DFT results

compound; space group; method; result
rhombohedral MnIn₂GeO₆; R3; r2SCAN+U; "cell volume (hexagonal axes) 345.3 Å³; number of formula units Z 3; volume per atom 11.51 Å³"
orthorhombic Sc₅Pt₆In; Immm; r²SCAN; "unit cell volume 424.6 Å³; number of atoms in the cell 24"
YZr9O20; P1; r²SCAN; conventional cell volume (Z = 1) 346.5 Å³
cubic La₄Mg₃Zn; Im3̄m; r²SCAN; "cell volume V 480.8 Å³; number of atoms in the cell 16"
rhombohedral CdZn₃Se₄; R3m; Stillinger-Weber (force field); "cell volume V (hexagonal axes) 574.0 Å³; number of formula units Z 3"
trigonal Be₂Al₃B₄; P3̄m1; r²SCAN; "volume of the unit cell 82.53 Å³; number of formula units Z 1"
tetragonal MgTiCu₂; P4/mmm; PBEsol; "unit cell volume 58.58 Å³; number of formula units Z 1"
hcp Sn; P6₃/mmc; GFN1-xTB (tight binding); conventional cell volume (2 atoms) 40.07 Å³